Within r²SCAN, B2 Be1 Cr2 [P4/mbm, tetragonal] is found to have an absorption cross section per unit volume of a small sphere in water from 400 to 700 nm of 11 μm²/μm³ and an absorption cross section per unit volume of a small sphere in water from 700 to 1350 nm of 2.8 μm²/μm³.

Ba3Ni7Al2 [R-3m] was studied in r²SCAN, where its absorption cross section per unit volume of a small sphere in water from 400 to 700 nm equals 23 μm²/μm³ and its absorption cross section per unit volume of a small sphere in water from 700 to 1350 nm equals 6.2 μm²/μm³.